Simulation summary

r²SCAN predicts that orthorhombic PdF3 (Pnma, No. 62) has a theoretical density of 5.08 g/cm3. r2SCAN+U+rVV10 predicts that tetragonal CuAs2O4 (P42/mbc, No. 135) has a theoretical density of 4.58 g/cm3 and an energy relative to the most stable decomposition products of -6 meV atom⁻¹. As measured, it has a density of 4.49 g/cm³ (trippkeite, single crystal). r²SCAN gives zinc-blende MgSe (F-43m, No. 216) a theoretical density of 3.26 g/cm3, an energy relative to the most stable decomposition products of 5 meV atom⁻¹ and an atomisation energy per atom of 3.59 eV per atom. Experimentally, MgSe (phase not stated) has a cohesive energy of 662 kJ/mol (heats of formation). Experimentally, MgSe (rock salt, Fm-3m) has a density of 4.21 g/cm³. r²SCAN predicts that amorphous Ni50W33B17 (remark: a learned potential made the glass) has a mass per unit volume of 13.2 g/cm3.